Calculated properties

Crystal & Symmetry & Functional & Result & experiment \\
\hline
Ag3Zn2Al3 & P-1 & r²SCAN & energy above hull 51 meV/atom; cohesive energy 2.78 eV/atom; states at Fermi level 0.25 per eV per atom; unenhanced Sommerfeld coefficient 4.80 mJ/(mol K²); density 6.98 g/cm³ & - \\
NiCu3 & P6_3/mmc, hexagonal & r²SCAN & energy above hull 40 meV/atom; cohesive energy 4.04 eV/atom; states at Fermi level 0.47 per eV per atom; unenhanced Sommerfeld coefficient 4.44 mJ/(mol K²); density 9.28 g/cm³ & - \\
Zr2CoNi & P-1, triclinic & r²SCAN & energy above hull 60 meV/atom; cohesive energy 5.52 eV/atom; states at Fermi level 0.85 per eV per atom; unenhanced Sommerfeld coefficient 8.00 mJ/(mol K²); density 7.67 g/cm³ & - \\
Ti9C2N4 & P-3c1, trigonal & r²SCAN & energy above hull 104 meV/atom; cohesive energy 6.44 eV/atom; states at Fermi level 0.68 per eV per atom; unenhanced Sommerfeld coefficient 24.2 mJ/(mol K²); density 4.97 g/cm³ & - \\
Ta2MoFe & Fm-3m, cubic & r²SCAN & energy above hull 56 meV/atom; cohesive energy 6.64 eV/atom; states at Fermi level 0.38 per eV per atom; unenhanced Sommerfeld coefficient 3.56 mJ/(mol K²); density 13.81 g/cm³; formation energy with spin-orbit coupling -0.099 eV/atom & - \\
Y2RhSn & P4/mmm & r²SCAN & energy above hull 107 meV/atom; cohesive energy 5.03 eV/atom; states at Fermi level 0.54 per eV per atom; unenhanced Sommerfeld coefficient 5.08 mJ/(mol K²); density 7.11 g/cm³; formation energy with spin-orbit coupling -0.789 eV/atom & - \\
La2Al2Ge & Cmcm, orthorhombic & r²SCAN & energy above hull 2 meV/atom; cohesive energy 4.51 eV/atom; states at Fermi level 0.40 per eV per atom; unenhanced Sommerfeld coefficient 4.75 mJ/(mol K²); density 5.19 g/cm³ & - \\
ScZr2Sn2 & P4/mbm, tetragonal & r²SCAN & energy above hull 92 meV/atom; cohesive energy 4.97 eV/atom; states at Fermi level 0.56 per eV per atom; unenhanced Sommerfeld coefficient 6.60 mJ/(mol K²); density 6.67 g/cm³; formation energy with spin-orbit coupling -0.587 eV/atom & - \\
Ac2AgNiO6 & P2_1/c, monoclinic & r2SCAN+U & energy above hull 76 meV/atom; states at Fermi level 0.15 per eV per atom; unenhanced Sommerfeld coefficient 3.5 mJ/(mol K²); density 9.12 g/cm³; formation energy with spin-orbit coupling -2.199 eV/atom & - \\
MnCoRuGa & F-43m, cubic & r²SCAN & energy above hull 23 meV/atom; cohesive energy 4.54 eV/atom; states at Fermi level 0.43 per eV per atom; unenhanced Sommerfeld coefficient 4.00 mJ/(mol K²); density 9.31 g/cm³ & - \\
YRh2In2 & P21/m & r²SCAN & energy above hull 95 meV/atom; cohesive energy 4.59 eV/atom; states at Fermi level 0.56 per eV per atom; unenhanced Sommerfeld coefficient 6.60 mJ/(mol K²); density 8.49 g/cm³ & - \\
LaIrCuIn5 & Imm2, orthorhombic & r²SCAN & energy above hull 84 meV/atom; cohesive energy 3.75 eV/atom; states at Fermi level 0.39 per eV per atom; unenhanced Sommerfeld coefficient 7.28 mJ/(mol K²); density 8.94 g/cm³; formation energy with spin-orbit coupling -0.381 eV/atom & - \\
Hf2NiCu3 & P4mm, tetragonal & r²SCAN & energy above hull 44 meV/atom; cohesive energy 5.08 eV/atom; states at Fermi level 0.31 per eV per atom; unenhanced Sommerfeld coefficient 4.38 mJ/(mol K²); density 11.49 g/cm³; formation energy with spin-orbit coupling -0.241 eV/atom & - \\
MgV2Pt9 & P4/mmm, tetragonal & r²SCAN & energy above hull 0.0 meV/atom; cohesive energy 5.77 eV/atom; states at Fermi level 0.71 per eV per atom; unenhanced Sommerfeld coefficient 19.9 mJ/(mol K²); density 17.5 g/cm³; formation energy with spin-orbit coupling -0.567 eV/atom & - \\
aluminum (Al) & Pm-3n, cubic & r²SCAN & energy above hull 93 meV/atom; cohesive energy 3.50 eV/atom; states at Fermi level 0.41 per eV per atom; unenhanced Sommerfeld coefficient 0.96 mJ/(mol K²); density 2.75 g/cm³ & Al (Fm-3m): cohesive energy 3.34 eV per atom (0 K); Al (cubic, Fm-3m): density 2.7 g/cm³ (293 K); Al (fcc, Fm-3m): Sommerfeld coefficient 1.4 mJ/(mol K²) \\
Sc6Ni7Zn16 & Fm-3m & r²SCAN & energy above hull 5 meV/atom; cohesive energy 3.15 eV/atom; states at Fermi level 0.57 per eV per atom; unenhanced Sommerfeld coefficient 39.2 mJ/(mol K²); density 6.80 g/cm³ & - \\